Task: estimate the r2SCAN+rVV10 result for tetragonal BeSiSb2 (I-42d, No. 122).
Answer: average on-site harmonic force constant for beryllium 118 N/m, average on-site harmonic force constant for silicon 180 N/m and average on-site harmonic force constant for antimony 164 N/m